Simulation summary

monoclinic GaPtCu2 in P2_1/m, no. 11 was studied in r²SCAN, where its formation energy equals -0.31 eV per atom. rhombohedral CuCNTe in R3m, no. 160 was studied in PBEsol, where its elastic Debye temperature equals 223.1 K.